Computed values

formula	space group	theory	result
CeCu₂Si₂	I4/mmm	revTPSS	conventional cell volume (10 atoms) 157.5 Å³
Mg₂La₃Ga	Cmmm	PET-OMat-S (machine-learned potential)	conventional cell volume 354.5 Å³; number of formula units Z 2; volume per atom 29.54 Å³
CuMg(SeO₄)₂	P2₁/c	r2SCAN meta-GGA	conventional cell volume 302.2 Å³; number of atoms in the cell 24; volume per atom 12.59 Å³
Li₁₂Mg₁₇	I4̄3m	r2SCAN meta-GGA	conventional cell volume 1198 Å³; number of formula units Z 2
ZnHf₄N₃	P6₃/mmc	r2SCAN meta-GGA	conventional cell volume (Z = 2) 216.2 Å³; volume per atom 13.51 Å³
SnO	P6₃mc	r2SCAN+rVV10	conventional cell volume (8 atoms) 150.6 Å³
Ga₃NPAs	P3m1	PET-OMAD-S (machine-learned potential)	conventional cell volume (Z = 1) 107.0 Å³
Li₄SnSiP₄	Amm2	GGA-PBEsol	conventional cell volume 360.6 Å³; number of formula units Z 2
TiSi2-type TiGe₂	-	GGA-PBE	conventional cell volume (24 atoms) 392.0 Å³; volume per atom 16.33 Å³
NdMg₅Ni	Cmcm	r2SCAN meta-GGA	conventional cell volume 612.1 Å³; number of formula units Z 4
SrTh₂Te₅	P2₁/c	r2SCAN+rVV10	conventional cell volume (Z = 4) 1074 Å³; volume per atom 33.56 Å³
Ga₅P₃Se₃	Cc	r2SCAN+rVV10	conventional cell volume 971.1 Å³; number of formula units Z 4
antifluorite Be₂C	-	revTPSS	conventional cell volume (12 atoms) 81.00 Å³; volume per atom 6.750 Å³
CaBe15Se16	P-3m1	HSE06 hybrid DFT	conventional cell volume 509.8 Å³; number of atoms in the cell 32; volume per atom 15.93 Å³
AgCuZnSnTe₄	I4̄	PET-MAD-S 1.6 (machine-learned potential)	conventional cell volume 488.3 Å³; number of formula units Z 2; volume per atom 30.52 Å³
RbBe₄P₃	P4/mmm	r2SCAN meta-GGA	conventional cell volume 130.4 Å³; number of formula units Z 1; volume per atom 16.30 Å³
Mg₂CdP₂	P3̄m1	r2SCAN+rVV10	conventional cell volume 100.2 Å³; number of formula units Z 1; volume per atom 20.03 Å³
ZrSn₂TiTe₈	C2/m	rev-vdW-DF2	conventional cell volume 746.9 Å³; number of formula units Z 2; volume per atom 31.12 Å³
Ge₃Si	P3m1	rVV10	conventional cell volume 93.13 Å³; number of formula units Z 1
MgCu2In2S5	Cm	HSE06 hybrid DFT	conventional cell volume 436.0 Å³; number of formula units Z 2
NbN	Fm-3m	r2SCAN meta-GGA	conventional cell volume (Z = 4) 88.08 Å³
HgI₂	I4₁/amd	r2SCAN+D3(BJ)	conventional cell volume 1970 Å³; number of atoms in the cell 48
C₄H₃P₃	Pc	r2SCAN+D3(BJ)	conventional cell volume (Z = 2) 306.4 Å³; volume per atom 15.32 Å³
K₂Mn₃F₉	Cmmm	r2SCAN+U	conventional cell volume (Z = 2) 408.0 Å³; volume per atom 14.57 Å³